DFT results

Task: estimate the DFT (PBE) result for trigonal GeSn2Te3 (P-3m1).
Answer: unit-cell volume 184.1 Å³, number of atoms in the cell 6 and volume per atom 30.68 Å³

Task: estimate the HSEsol result for tetragonal CsMg4P3 (P4/mmm).
Answer: volume of the conventional unit cell 196.4 Å³ and number of formula units Z 1